Simulation summary

Within PBE0, the scandium-germanium pair (Sc_{Zr}–Ge_{Zr}) in m-zirconium oxide is found to have a binding energy for Ge_{Zr}^0 + Sc_{Zr}^0 → (Ge_{Zr}-Sc_{Zr})^0 (positive = bound) of 0.46 eV, a binding energy for Ge_{Zr}^0 + Sc_{Zr}^-1 → (Ge_{Zr}-Sc_{Zr})^-1 (positive = bound) of 0.10 eV and a binding energy for Ge_{Zr}^-2 + Sc_{Zr}^-1 → (Ge_{Zr}-Sc_{Zr})^-3 (positive = bound) of -0.19 eV. The hafnium-hafnium pair (Hf_{Al}–Hf_{Al}) in theta-aluminium oxide was studied in r²SCAN, where its binding energy for Hf_{Al}^+1 + Hf_{Al}^+1 → (Hf_{Al}-Hf_{Al})^+2 (positive = bound) equals -0.38 eV, its binding energy for Hf_{Al}^0 + Hf_{Al}^+1 → (Hf_{Al}-Hf_{Al})^+1 (positive = bound) equals 0.52 eV and its binding energy for Hf_{Al}^0 + Hf_{Al}^0 → (Hf_{Al}-Hf_{Al})^0 (positive = bound) equals 0.90 eV.